HfZr2TiSe8 (I-42m) by DFT (PBEsol) -> unit cell volume 551.1 Å³, number of atoms in the cell 24, volume per atom 22.96 Å³
Sc2TaN3 (Pnma) by DFT (r2SCAN) -> unit cell volume 261.6 Å³, number of formula units Z 4
L12 TaCo3 (Pm-3m) by DFT (r2SCAN) -> unit cell volume (4 atoms) 46.76 Å³, volume per atom 11.69 Å³
In2PSb (R3m) by DFT (r2SCAN) -> unit cell volume (hexagonal axes) 363.7 Å³, number of formula units Z 3